| compound | space group | system | functional | result |
|---|---|---|---|---|
| monoclinic HfO2 | P21/c | Ca on Hf's site next to Sr on Hf's site | PBE0 | complex binding energy (Ca_Hf^2- + Sr_Hf^2- -> (Ca_Hf-Sr_Hf)^4-, isolated defects minus complex) -0.79 eV |
| C14H10Cl3NO4 | C2 | - | r²SCAN+rVV10 | convex hull distance ΔE_hull 233 meV per atom; cohesive energy 5.06 eV atom⁻¹; density 1.68 g/cm^3 |